First-principles data

K2NdIO6 in Fm-3m was studied in r2SCAN, where its unit cell volume (Z = 4) equals 595.6 Å³.